Simulation summary

[r2SCAN+rVV10] LiIn2P2 (space group R-3m): density = 4.36 g/cm³, cohesive energy = 3.24 eV/atom
[PBE] Na3As-type Li3P, (11-20) plane strained biaxially by +2%, remaining dimensions unchanged: mean electron mass = 0.30 electron masses